Computed values

LiAsTeO6 [P-31c], temperature: 300
functional: Boltzmann equation in the hybrid HSE06
mean relative phonon linewidth at room temperature (BTE, HSE06): 15.98 %

CuHgMn2O6 [P-1], temperature: 300, grain: 20
functional: Boltzmann equation in the hybrid HSE06
mean relative phonon linewidth at room temperature (BTE, HSE06): 2.02 %
coherence fraction κC/κL at room temperature (HSE06, BTE): 11.26 %